{"formula": "Na2MnI5", "sg": "Cm", "xc": "r2SCAN+U+rVV10", "net magnetization [Bohr magnetons per atom]": 0.50}
{"formula": "HfMnSr₂O₆", "sg": "C2/m, monoclinic", "case": "at T = 600 K", "xc": "r2SCAN+U", "lattice contribution to the thermal conductivity parallel to a [W/m-K]": 2.4, "lattice thermal conductivity κl in the b direction [W/m-K]": 2.4, "c-axis lattice thermal conductivity [W/m-K]": 2.6}